Within r2SCAN+rVV10, a neutral sulfur monovacancy in BiS<sub>2</sub> (bismuth disulfide) (C2/m) (4i site at (0.42, 0, 0.47), S-rich conditions) is found to have a unrelaxed formation energy of 1.37 eV and a change of net moment of 0.0 μB. Within DFT (r2SCAN), a neutral cobalt monovacancy in cobalt palladium sulfide Co<sub>8</sub>PdS<sub>8</sub> (Fm-3m) (in the cobalt-rich limit) is found to have a unrelaxed formation energy of 0.81 eV and a change of net moment of 0.3 μB. A neutral phosphorus monovacancy in B<sub>6</sub>P (boron subphosphide) (R-3m) (in the phosphorus-rich limit) was studied in DFT (r2SCAN), where its unrelaxed formation energy equals 6.69 eV and its change of net moment equals 1 μB. A neutral oxygen monovacancy in Ba<sub>2</sub>CuO<sub>2</sub>Cl (R-3m) (in the oxygen-rich limit) was studied in DFT (r2SCAN), where its unrelaxed formation energy equals 5.34 eV and its change of net moment equals 0.0 μB.